We ran r2SCAN on CoIr in P4/mmm and found that its reflectance at a wavelength of 450 nm is 75 %, its reflectance at a wavelength of 550 nm is 77 %, its reflectance at a wavelength of 633 nm is 76 % and its reflectance at a wavelength of 650 nm is 76 %.
We ran PBEsol+DMFT at 600 K with a fixed double counting on Mn2RhPb in I-4m2 and found that its magnetic-ion share of the DMFT DOS at the gap edge where that share is smaller (0 if gapless or if a wide band sets the gap) is 0.00 % and its mean persistent Mn moment (DMFT) is 3.67 Bohr magnetons.
When the titanium vacancy (V$_{\mathrm{Ti}}$) in full-Heusler TiFe$_2$Si (in the growth limit that most favours this defect) is calculated with r2SCAN with HSE06 band edges, the defect formation energy at mid-gap is 2.49 eV.
When Ga$_2$Cu$_3$Ag$_3$ in Pmmm is calculated with PET-OMat-S (machine-learned potential), the mean atomic volume is 15 Å³ per atom.